Simulation summary

Y2Cu4Ge3Si [#115]
functional: DFT (r2SCAN)
ρλ along the worst axis: 18.2 ×10⁻¹⁶ Ω m²

Ti5VRu6 [Immm]
functional: DFT (r2SCAN)
ρλ along the worst axis: 19.0 ×10⁻¹⁶ Ω m²

Cu8AuSe6 [#148]
functional: DFT (r2SCAN)
ρλ along the worst axis: 56.3 ×10⁻¹⁶ Ω m²

Sc3Ir4In [#166]
functional: DFT (r2SCAN)
ρλ along the worst axis: 355 ×10⁻¹⁶ Ω m²